Calculated properties

When the (001) surface of PtP2O6 (Pmna) (ending in half a plane of O over 2 O and PtP2) is calculated with r2SCAN meta-GGA, the surface formation energy is 1.03 J/m2. When a (011)-oriented orthorhombic Ba<sub>2</sub>GaInO<sub>5</sub> surface (Imma) (top layer a half layer of In, then O) is calculated with r2SCAN meta-GGA, the surface formation energy is 1.11 J/m2. We ran r2SCAN meta-GGA on a (110)-oriented monoclinic Bi<sub>2</sub>Ge<sub>2</sub>O<sub>7</sub> surface (C2/m) and found that its surface formation energy is 0.49 J/m2. We ran DFT (PBEsol) on a (310)-oriented monoclinic SiTi<sub>8</sub> surface (C2/m) and found that its surface formation energy is 2.09 J/m2. When a (11-20)-oriented rhombohedral In<sub>3</sub>Te<sub>2</sub> surface (R-3m) (6.5 Å film) is calculated with HSE06 hybrid DFT (remark: doubtful: it includes the strain energy of another functional's geometry), the surface formation energy is 0.24 J/m2. When the (10-11) surface of GdGa2 (P6/mmm) (10.8 Å film) is calculated with HSEsol (remark: doubtful: it includes the strain energy of another functional's geometry), the surface formation energy is 1.22 J/m2. We ran r2SCAN meta-GGA on a (010)-oriented monoclinic AcCFN<sub>2</sub> surface (P2<sub>1</sub>/m) (8.2 Å film) and found that its surface formation energy is 0.73 J/m2. We ran r2SCAN meta-GGA on a (211)-oriented cubic C<sub>5</sub>N<sub>4</sub> surface (I-43m) and found that its surface formation energy is 0.09 J/m2. We ran r2SCAN meta-GGA on a (100)-oriented cubic Fe<sub>3</sub>Ir surface (Fm-3m) (top layer a half layer of Fe, then FeIr) and found that its surface formation energy is 2.89 J/m2. When the (013) surface of ZrTiPd (Amm2) is calculated with r2SCAN meta-GGA, the surface formation energy is 1.78 J/m2. When the (10-10) surface of Ni2PtSi4 (R-3m) (no spin) is calculated with r2SCAN meta-GGA, the surface formation energy is 1.64 J/m2. When a (110)-oriented tetragonal CFeGaY<sub>2</sub> surface (P4/mmm) (top layer a half layer of Y, then FeGaC) is calculated with r2SCAN meta-GGA, the surface formation energy is 1.87 J/m2. We ran optB88-vdW on a (11-20)-oriented 3R-AgO<sub>2</sub>Sc surface (9.6 Å film) and found that its surface formation energy is 1.27 J/m2. We ran DFT (PBEsol) on a (010)-oriented monoclinic Ag<sub>2</sub>STe<sub>2</sub> surface (C2/m) (8.5 Å film) and found that its surface formation energy is 0.34 J/m2. When a (010)-oriented orthorhombic B<sub>3</sub>Cr<sub>2</sub> surface (Cmcm) (top layer Cr, then B) is calculated with r2SCAN meta-GGA, the surface formation energy is 3.09 J/m2. When a (3-2-12)-oriented rhombohedral F<sub>8</sub>S surface (R-3) is calculated with r2SCAN+rVV10, the surface formation energy is 0.09 J/m2.